r2SCAN+U predicts that Fe3F8·2H2O in P-1, no. 2 has a heat capacity at constant volume (50 K) of 54 J/(mol K), a heat capacity at constant volume (100 K) of 143 J/(mol K), a heat capacity at constant volume (200 K) of 252 J/(mol K), a heat capacity at constant volume (298 K) of 304 J/(mol K), a heat capacity at constant volume (600 K) of 359 J/(mol K) and a heat capacity at constant volume (1000 K) of 382 J/(mol K).
r2SCAN meta-GGA predicts that AsCaO6Sb in P-31c, no. 163 has a heat capacity at constant volume (50 K) of 18.0 J/(mol K), a heat capacity at constant volume (100 K) of 55.8 J/(mol K), a heat capacity at constant volume (200 K) of 119.7 J/(mol K), a heat capacity at constant volume (298 K) of 159.3 J/(mol K), a heat capacity at constant volume (600 K) of 204.3 J/(mol K) and a heat capacity at constant volume (1000 K) of 216.9 J/(mol K).
r2SCAN+rVV10 gives Ba3S4SnTe in Cmcm, no. 63 a heat capacity at constant volume (50 K) of 108.9 J/(mol K), a heat capacity at constant volume (100 K) of 164.7 J/(mol K), a heat capacity at constant volume (200 K) of 200.7 J/(mol K), a heat capacity at constant volume (298 K) of 212.4 J/(mol K), a heat capacity at constant volume (600 K) of 221.4 J/(mol K) and a heat capacity at constant volume (1000 K) of 223.2 J/(mol K).
r2SCAN meta-GGA gives BaCa2H14Ti2 in I4/mmm, no. 139 a heat capacity at constant volume (50 K) of 32 J/(mol K), a heat capacity at constant volume (100 K) of 76 J/(mol K), a heat capacity at constant volume (200 K) of 129 J/(mol K), a heat capacity at constant volume (298 K) of 188 J/(mol K), a heat capacity at constant volume (600 K) of 336 J/(mol K) and a heat capacity at constant volume (1000 K) of 412 J/(mol K).
r2SCAN+U gives Au2GaNiO6 in C2/c, no. 15 a heat capacity at constant volume (50 K) of 29 J/(mol K), a heat capacity at constant volume (100 K) of 78 J/(mol K), a heat capacity at constant volume (200 K) of 147 J/(mol K), a heat capacity at constant volume (298 K) of 186 J/(mol K), a heat capacity at constant volume (600 K) of 229 J/(mol K) and a heat capacity at constant volume (1000 K) of 242 J/(mol K).
r2SCAN+rVV10 predicts that Al2Se3 in P3m1, no. 156 has a heat capacity at constant volume (50 K) of 31.5 J/(mol K), a heat capacity at constant volume (100 K) of 68.5 J/(mol K), a heat capacity at constant volume (200 K) of 102.0 J/(mol K), a heat capacity at constant volume (298 K) of 113.0 J/(mol K), a heat capacity at constant volume (600 K) of 121.5 J/(mol K) and a heat capacity at constant volume (1000 K) of 123.5 J/(mol K). When Al2Se3 (phase not stated) is measured, the heat capacity is 28.195 cal/(mol K) (298 K).
r2SCAN+rVV10 predicts that Se2Si in P21/c, no. 14 has a heat capacity at constant volume (50 K) of 24.6 J/(mol K), a heat capacity at constant volume (100 K) of 41.1 J/(mol K), a heat capacity at constant volume (200 K) of 58.8 J/(mol K), a heat capacity at constant volume (298 K) of 66.0 J/(mol K), a heat capacity at constant volume (600 K) of 72.3 J/(mol K) and a heat capacity at constant volume (1000 K) of 73.8 J/(mol K).
r2SCAN+U gives CrF6Mg in R-3, no. 148 a heat capacity at constant volume (50 K) of 23.2 J/(mol K), a heat capacity at constant volume (100 K) of 68.0 J/(mol K), a heat capacity at constant volume (200 K) of 129.6 J/(mol K), a heat capacity at constant volume (298 K) of 159.2 J/(mol K), a heat capacity at constant volume (600 K) of 187.2 J/(mol K) and a heat capacity at constant volume (1000 K) of 195.2 J/(mol K).